| crystal | space group | case | functional | remark | result |
|---|---|---|---|---|---|
| monoclinic Ca2VO3(AsO4) | #8 | p-type transport | r2SCAN + SOC | - | Seebeck coefficient α for a doping density of 1e+18/cm³ at 900 K 857 uV/K; Seebeck coefficient α for a doping density of 1e+19/cm³ at 900 K 658 uV/K; Seebeck coefficient α for a doping density of 1e+20/cm³ at 900 K 460 uV/K; Seebeck coefficient α for a doping density of 1e+21/cm³ at 900 K 266 uV/K |
| naldrettite (Pd2Sb) | - | p-type transport | r2SCAN + SOC | The undoped crystal's own electrons and holes change the coefficient by 10 μV/K or more up to 10²¹ per cm³ at 300 K, up to 10²¹ at 600 K and up to 10²¹ at 900 K, and the second set's often at heavier doping and lower temperature too. Those values, of which some even have their sign reversed, hang on the overlap, and on giving electrons and holes the same relaxation time. HSE06 gives these bands no gap | Seebeck coefficient α for a doping density of 1e+18/cm³ at 900 K 7 uV/K; Seebeck coefficient α for a doping density of 1e+19/cm³ at 900 K 7 uV/K; Seebeck coefficient α for a doping density of 1e+20/cm³ at 900 K 7 uV/K; Seebeck coefficient α for a doping density of 1e+21/cm³ at 900 K 13 uV/K |
| cubic Mg6TiO8 | #225 | CB electrons | r2SCAN + SOC | - | Seebeck coefficient α for a doping density of 1e+18/cm³ at 900 K -874 uV/K; Seebeck coefficient α for a doping density of 1e+19/cm³ at 900 K -676 uV/K; Seebeck coefficient α for a doping density of 1e+20/cm³ at 900 K -478 uV/K; Seebeck coefficient α for a doping density of 1e+21/cm³ at 900 K -278 uV/K |
| tetragonal Zr3Pd4Bi2Sb2 | #121 | CB electrons | r2SCAN + SOC | The undoped crystal's own electrons and holes change the coefficient by 10 μV/K or more up to 10¹⁸ per cm³ at 600 K and up to 10¹⁹ at 900 K, and the second set's often at heavier doping and lower temperature too. Those values hang on the gap, and on giving electrons and holes the same relaxation time. HSE06 gives these bands a gap of 0.58 eV | Seebeck coefficient α for a doping density of 1e+18/cm³ at 900 K -85 uV/K; Seebeck coefficient α for a doping density of 1e+19/cm³ at 900 K -274 uV/K; Seebeck coefficient α for a doping density of 1e+20/cm³ at 900 K -272 uV/K; Seebeck coefficient α for a doping density of 1e+21/cm³ at 900 K -141 uV/K |
| triclinic Rh(SO4)F | #2 | CB electrons | HSE06 + SOC | - | Seebeck coefficient α for a doping density of 1e+18/cm³ at 900 K -823 uV/K; Seebeck coefficient α for a doping density of 1e+19/cm³ at 900 K -624 uV/K; Seebeck coefficient α for a doping density of 1e+20/cm³ at 900 K -426 uV/K; Seebeck coefficient α for a doping density of 1e+21/cm³ at 900 K -228 uV/K |
| Pb4SeBr6 | Imm2 | holes | r2SCAN + SOC | - | Seebeck coefficient α for a doping density of 1e+18/cm³ at 900 K 804 uV/K; Seebeck coefficient α for a doping density of 1e+19/cm³ at 900 K 606 uV/K; Seebeck coefficient α for a doping density of 1e+20/cm³ at 900 K 408 uV/K |
| monoclinic Ca2GaGeP | #11 | p-type transport | HSE06 + SOC | - | Seebeck coefficient α for a doping density of 1e+18/cm³ at 900 K 89 uV/K; Seebeck coefficient α for a doping density of 1e+19/cm³ at 900 K 158 uV/K; Seebeck coefficient α for a doping density of 1e+20/cm³ at 900 K 141 uV/K |
| monoclinic Ca2P2Se6 | #14 | p-type transport | HSE06 + SOC | - | Seebeck coefficient α for a doping density of 1e+18/cm³ at 900 K 774 uV/K; Seebeck coefficient α for a doping density of 1e+19/cm³ at 900 K 575 uV/K; Seebeck coefficient α for a doping density of 1e+20/cm³ at 900 K 377 uV/K; Seebeck coefficient α for a doping density of 1e+21/cm³ at 900 K 177 uV/K |
| monoclinic NbSe2Br2 | #12 | p-type transport | r2SCAN + SOC | The undoped crystal's own electrons and holes change the coefficient by 10 μV/K or more up to 10¹⁹ per cm³ at 900 K, and the second set's often at heavier doping and lower temperature too. Those values, of which some even have their sign reversed, hang on the gap, and on giving electrons and holes the same relaxation time. r2SCAN usually makes a gap too narrow. HSE06 gives these bands a gap of 1.73 eV | Seebeck coefficient α for a doping density of 1e+18/cm³ at 900 K -105 uV/K; Seebeck coefficient α for a doping density of 1e+19/cm³ at 900 K 499 uV/K; Seebeck coefficient α for a doping density of 1e+20/cm³ at 900 K 346 uV/K; Seebeck coefficient α for a doping density of 1e+21/cm³ at 900 K 146 uV/K |
| rhombohedral ZnAl4As4Se | #160 | CB electrons | HSE06 + SOC | - | Seebeck coefficient α for a doping density of 1e+18/cm³ at 900 K -612 uV/K; Seebeck coefficient α for a doping density of 1e+19/cm³ at 900 K -415 uV/K; Seebeck coefficient α for a doping density of 1e+20/cm³ at 900 K -223 uV/K; Seebeck coefficient α for a doping density of 1e+21/cm³ at 900 K -75 uV/K |
| rhombohedral AlGeTe | #166 | CB electrons | HSE06 + SOC | - | Seebeck coefficient α for a doping density of 1e+18/cm³ at 900 K -602 uV/K; Seebeck coefficient α for a doping density of 1e+19/cm³ at 900 K -409 uV/K; Seebeck coefficient α for a doping density of 1e+20/cm³ at 900 K -237 uV/K; Seebeck coefficient α for a doping density of 1e+21/cm³ at 900 K -106 uV/K |
| trigonal Hg3SiS2F6 | #164 | CB electrons | r2SCAN + SOC | - | Seebeck coefficient α for a doping density of 1e+18/cm³ at 900 K -597 uV/K; Seebeck coefficient α for a doping density of 1e+19/cm³ at 900 K -399 uV/K; Seebeck coefficient α for a doping density of 1e+20/cm³ at 900 K -208 uV/K; Seebeck coefficient α for a doping density of 1e+21/cm³ at 900 K -63 uV/K |
| Al2CO | R-3m | holes | HSE06 + SOC | - | Seebeck coefficient α for a doping density of 1e+18/cm³ at 900 K 703 uV/K; Seebeck coefficient α for a doping density of 1e+19/cm³ at 900 K 505 uV/K; Seebeck coefficient α for a doping density of 1e+20/cm³ at 900 K 306 uV/K; Seebeck coefficient α for a doping density of 1e+21/cm³ at 900 K 112 uV/K |
| SrYAl3O7 | Cmm2 | electrons | r2SCAN + SOC | - | Seebeck coefficient α for a doping density of 1e+18/cm³ at 900 K -542 uV/K; Seebeck coefficient α for a doping density of 1e+19/cm³ at 900 K -345 uV/K; Seebeck coefficient α for a doping density of 1e+20/cm³ at 900 K -162 uV/K |